Calculated properties

Q: What does PBEsol, harmonic, at constant volume give for RhNbGe in Pnma (element: Ge)?
A: The harmonic C_v(298 K) from PBEsol is 69.3 J/(mol K).

Q: What does PBEsol, harmonic, at constant volume give for GaBiO3 in Cm?
A: The harmonic C_v(298 K) from PBEsol is 100.5 J/(mol K).

Q: What does PBEsol, harmonic, at constant volume give for ZrPbO3 in R3c?
A: The harmonic C_v(298 K) from PBEsol is 105.0 J/(mol K).

Q: What does PBEsol, harmonic, at constant volume give for ZnHgHf in P63/mmc?
A: The harmonic C_v(298 K) from PBEsol is 72.6 J/(mol K).

Q: What does PBEsol, harmonic, at constant volume give for MnNiCuTmO6 in R3 (remark: relaxed again to a c axis 9% longer than its try's)?
A: The harmonic C_v(298 K) from PBEsol is 190 J/(mol K).

Q: What does PBEsol, harmonic, at constant volume give for Zr2MgCaN4 in R-3m?
A: The harmonic C_v(298 K) from PBEsol is 156.0 J/(mol K).

Task: estimate the PBEsol, harmonic, at constant volume result for CoRbO2 in Cmcm.
Answer: harmonic C_v(298 K) from PBEsol 81.2 J/(mol K)

Task: estimate the PBEsol, harmonic, at constant volume result for Re4LaGe2 in Cmmm (element: Ge).
Answer: harmonic C_v(298 K) from PBEsol 165.2 J/(mol K)

Q: What does PBEsol, harmonic, at constant volume give for B2 ThSe (element: Th)?
A: The harmonic C_v(298 K) from PBEsol is 48.4 J/(mol K).

Q: What does PBEsol, harmonic, at constant volume give for AuLaSi in P-6m2?
A: The harmonic C_v(298 K) from PBEsol is 71.1 J/(mol K).

Task: estimate the PBEsol, harmonic, at constant volume result for CdRbP in P63/mmc (element: Rb).
Answer: harmonic C_v(298 K) from PBEsol 71.4 J/(mol K)

Task: estimate the PBEsol, harmonic, at constant volume result for Zn3Na2RbAs3 in P63/mcm (element: Na).
Answer: harmonic C_v(298 K) from PBEsol 216.0 J/(mol K)